crystal, symmetry, method, result
LaGa2Ge2, "P-3m1, No. 164", BEEF-vdW, unit cell volume (Z = 1) 118.5 Å³
BaSr3Au8Al4Sn4, "I4mm, No. 107", SOGGA11, unit cell volume 962.1 Å³; number of formula units Z 2; volume per atom 24.05 Å³
Cu2MgO4, Imma, r2SCAN meta-GGA, unit cell volume 276.1 Å³; number of formula units Z 4
Sc2InGaSe6, "R3, No. 146", SevenNet-0 (machine-learned potential), "unit cell volume (hexagonal axes, 30 atoms) 739.6 Å³; volume per atom 24.65 Å³"